Computed values

| Formula | Symmetry | Theory | Result |
|---|---|---|---|
| cubic Sr3SbBr3 | Pm-3m, no. 221 | r²SCAN+rVV10 | splitting of the top two valence bands 0.00 eV |
| orthorhombic Ag2Rh2Mg3 | Cmmm, no. 65 | DFT (r2SCAN) | reflectivity (450 nm) 54 %; reflectivity (550 nm) 62 %; reflectivity (633 nm) 66 %; reflectivity (650 nm) 66 % |